CdPb4SeTe4 [Imm2, no. 44] | SG4 | hole effective mass mh* harmonically averaged over directions 0.152 mₑ | polycrystalline shear modulus in the Voigt-Reuss-Hill approximation 23.16 GPa | Young's modulus (Voigt–Reuss–Hill average) 58.42 GPa | Poisson's ratio (Voigt–Reuss–Hill average) 0.261 | longitudinal sound velocity vl (polycrystalline) 2.984 km s⁻¹
CsLi2P [R-3m, no. 166] | DFT-r2SCAN | hole effective mass mh* harmonically averaged over directions 0.509 mₑ
Ge6SnSe8 [R-3, no. 148] | r2SCAN+rVV10 | hole effective mass mh* harmonically averaged over directions 0.947 mₑ
KNaZnTe2 [I-4m2, no. 119] | WC | hole effective mass mh* harmonically averaged over directions 0.524 mₑ | polycrystalline shear modulus in the Voigt-Reuss-Hill approximation 6.46 GPa | Young's modulus (Voigt–Reuss–Hill average) 17.42 GPa | elastic constant C11 39.91 GPa | elastic constant C12 9.85 GPa
Al2SeSI2 [P-1, no. 2] | r2SCAN+D3(BJ)-ATM (remark: doubtful) | hole effective mass mh* harmonically averaged over directions 0.855 mₑ
Sc2Bi2Sb2Te9 [Cm, no. 8] | vdW-DF-cx (remark: doubtful: differences from other cells or methods may come from unequal k-meshes, smearings or other settings) | hole effective mass mh* harmonically averaged over directions 0.259 mₑ
C6H11NO2 [P-1, no. 2] | r2SCAN+D3(BJ)-ATM (remark: doubtful) | hole effective mass mh* harmonically averaged over directions 4.293 mₑ
CaK2Se2 [P-3m1], -0.8% biaxial strain in the (10-10) plane | DFT-r2SCAN (remark: doubtful) | hole effective mass mh* harmonically averaged over directions 2.552 mₑ
ZnN6 [C2, no. 5], -3% (001) biaxial strain | AM05 | hole effective mass mh* harmonically averaged over directions 1.862 mₑ
MgZnHg2SeTe3 [Pmm2, no. 25] | SCAN | hole effective mass mh* harmonically averaged over directions 0.102 mₑ
BaBiSe2F [P4/nmm] | DFT-r2SCAN | hole effective mass mh* harmonically averaged over directions 0.316 mₑ | median photon energy of the optical transitions 2.147 eV
Sn2HfS3Se3 [P3m1] | DFT (LDA) | hole effective mass mh* harmonically averaged over directions 0.292 mₑ
HfSn2S2Se4 [P3m1, no. 156] | SCAN+rVV10 | hole effective mass mh* harmonically averaged over directions 0.602 mₑ
β-MgMoO4, +4.5% strain along [100], no Poisson relaxation | DFT-PBEsol (remark: doubtful) | hole effective mass mh* harmonically averaged over directions 6.400 mₑ
C8H4Cr2Te8P2 [Cmce, no. 64] | r2SCAN+rVV10 (remark: doubtful) | hole effective mass mh* harmonically averaged over directions 2.316 mₑ
PbZrO3 [Amm2, no. 38] | DFT-r2SCAN | hole effective mass mh* harmonically averaged over directions 0.611 mₑ
KCNS [Pbcm] | SCAN (remark: doubtful) | hole effective mass mh* harmonically averaged over directions 1.423 mₑ
Rb3TaSeTe3 [R3m, no. 160] | DFT-r2SCAN | hole effective mass mh* harmonically averaged over directions 0.886 mₑ | elastic constant C11 16.77 GPa | elastic constant C12 9.70 GPa | elastic constant C13 8.55 GPa | elastic constant C33 24.37 GPa
Ga2AlPAs2 [Imm2, no. 44] | DFT-r2SCAN | hole effective mass mh* harmonically averaged over directions 0.217 mₑ
CsZnCoH6 [P312], at 3 GPa | optB86b-vdW | hole effective mass mh* harmonically averaged over directions 2.402 mₑ
chlorothiazide form I (C7H6ClN3O4S2) | r2SCAN+D3(BJ)-ATM (remark: doubtful: the cell isn't fully relaxed) | hole effective mass mh* harmonically averaged over directions 6.325 mₑ
MgCdZn4Se6 [P3m1, no. 156], -2.25% axial strain in the [1-100] direction | DFT-r2SCAN | hole effective mass mh* harmonically averaged over directions 0.447 mₑ | E_strained − E_unstrained 2.605 meV per atom | axial stress under uniaxial loading (tensile positive) -1.458 GPa
CsRbBr2F4 [R-3m] | DFT-r2SCAN | hole effective mass mh* harmonically averaged over directions 2.385 mₑ | polycrystalline shear modulus in the Voigt-Reuss-Hill approximation 8.50 GPa | Young's modulus (Voigt–Reuss–Hill average) 22.43 GPa | elastic constant C11 26.36 GPa | elastic constant C12 14.08 GPa
C4H5AsO4S [P-1, no. 2] | BEEF-vdW | hole effective mass mh* harmonically averaged over directions 2.181 mₑ